Simulation summary

[HSE06 + SOC] NaCl-type strontium telluride, n-type conduction: highest power factor over relaxation time (300 K) = 9.9 ×10¹⁰ W/(m K² s), highest power factor over relaxation time (600 K) = 27 ×10¹⁰ W/(m K² s), highest power factor over relaxation time (900 K) = 49 ×10¹⁰ W/(m K² s)
[HSE06 + SOC] Na2UF8 (I4/mmm), n-type conduction (remark: The electrons are so heavy that they may hop rather than move in bands, which the calculation assumes): highest power factor over relaxation time (300 K) = 1.9 ×10¹⁰ W/(m K² s), highest power factor over relaxation time (600 K) = 1.1 ×10¹⁰ W/(m K² s), highest power factor over relaxation time (900 K) = 0.78 ×10¹⁰ W/(m K² s)
[HSE06 + SOC] NiP2Se6 (C2), p-type transport: highest power factor over relaxation time (with a coefficient of at least 100 microvolt per K, 300 K) = 5.2 ×10¹⁰ W/(m K² s), highest power factor over relaxation time (with a coefficient of at least 100 microvolt per K, 600 K) = 19 ×10¹⁰ W/(m K² s)
[HSE06 + SOC] MgSb2Te4 (R-3m), n-type conduction: highest power factor over relaxation time (with a coefficient of at least 100 microvolt per K, 300 K) = 2.6 ×10¹⁰ W/(m K² s)
[HSE06 + SOC] BaZn2Sb2 (Pnma), holes: highest power factor over relaxation time (300 K) = 3.2 ×10¹⁰ W/(m K² s), highest power factor over relaxation time (600 K) = 10 ×10¹⁰ W/(m K² s), highest power factor over relaxation time (900 K) = 19 ×10¹⁰ W/(m K² s)
[r²SCAN + SOC] C16H16CdN6O8 (P-1), p-type transport (remark: The holes are so heavy that they may hop rather than move in bands, which the calculation assumes): highest power factor over relaxation time (300 K) = 1.3 ×10¹⁰ W/(m K² s), highest power factor over relaxation time (600 K) = 2.5 ×10¹⁰ W/(m K² s), highest power factor over relaxation time (900 K) = 3.0 ×10¹⁰ W/(m K² s)
[r²SCAN + SOC] Ag2CdSiTe3S (Cm), p-type transport (remark: The undoped crystal's own electrons and holes change the coefficient by 10 μV/K or more up to 10¹⁹ per cm³ at 900 K, and the second set's often at heavier doping and lower temperature too. Those values hang on the gap, and on giving electrons and holes the same relaxation time. r2SCAN usually makes a gap too narrow. HSE06 gives these bands a gap of 1.13 eV): highest power factor over relaxation time (with a coefficient of at least 100 microvolt per K, 300 K) = 8.8 ×10¹⁰ W/(m K² s)
[r²SCAN + SOC] La4O4Se2S (Amm2), n-type conduction: highest power factor over relaxation time (with a coefficient of at least 100 microvolt per K, 300 K) = 13 ×10¹⁰ W/(m K² s)
[HSE06 + SOC] indium oxychloride (Pmmn), n-type conduction: highest power factor over relaxation time (300 K) = 2.4 ×10¹⁰ W/(m K² s), highest power factor over relaxation time (600 K) = 6.7 ×10¹⁰ W/(m K² s), highest power factor over relaxation time (900 K) = 12 ×10¹⁰ W/(m K² s)
[HSE06 + SOC] Na4BeAlSi4O12Cl (I-4), p-type transport (remark: The holes are so heavy that they may hop rather than move in bands, which the calculation assumes): highest power factor over relaxation time (300 K) = 3.8 ×10¹⁰ W/(m K² s), highest power factor over relaxation time (600 K) = 2.7 ×10¹⁰ W/(m K² s), highest power factor over relaxation time (900 K) = 2.4 ×10¹⁰ W/(m K² s)
[r²SCAN + SOC] beta-boric oxide, n-type conduction: highest power factor over relaxation time (300 K) = 12 ×10¹⁰ W/(m K² s), highest power factor over relaxation time (600 K) = 37 ×10¹⁰ W/(m K² s), highest power factor over relaxation time (900 K) = 67 ×10¹⁰ W/(m K² s)
[r²SCAN + SOC] zinc-blende ZnSe, p-type transport: highest power factor over relaxation time (with a coefficient of at least 100 microvolt per K, 300 K) = 6.8 ×10¹⁰ W/(m K² s), highest power factor over relaxation time (with a coefficient of at least 100 microvolt per K, 600 K) = 26 ×10¹⁰ W/(m K² s)
[HSE06 + SOC] zirconium molybdate (C2/m), n-type conduction: highest power factor over relaxation time (with a coefficient of at least 100 microvolt per K, 300 K) = 7.1 ×10¹⁰ W/(m K² s)
[r²SCAN + SOC] Be2Ge2As3P (C2), n-type conduction (remark: The undoped crystal's own electrons and holes change the coefficient by 10 μV/K or more up to 10¹⁸ per cm³ at 900 K, and the second set's often at heavier doping and lower temperature too. Those values hang on the gap, and on giving electrons and holes the same relaxation time. r2SCAN usually makes a gap too narrow. HSE06 gives these bands a gap of 1.24 eV): highest power factor over relaxation time (with a coefficient of at least 100 microvolt per K, 300 K) = 5.0 ×10¹⁰ W/(m K² s), highest power factor over relaxation time (with a coefficient of at least 100 microvolt per K, 600 K) = 19 ×10¹⁰ W/(m K² s)
[r²SCAN + SOC] BaSrInNbO6 (F-43m), n-type conduction: highest power factor over relaxation time (300 K) = 29 ×10¹⁰ W/(m K² s), highest power factor over relaxation time (600 K) = 40 ×10¹⁰ W/(m K² s), highest power factor over relaxation time (900 K) = 43 ×10¹⁰ W/(m K² s)
[HSE06 + SOC] ScAl2F9 (P-3m1), electrons (remark: The electrons are so heavy that they may hop rather than move in bands, which the calculation assumes): highest power factor over relaxation time (300 K) = 8.9 ×10¹⁰ W/(m K² s), highest power factor over relaxation time (600 K) = 7.1 ×10¹⁰ W/(m K² s), highest power factor over relaxation time (900 K) = 5.4 ×10¹⁰ W/(m K² s)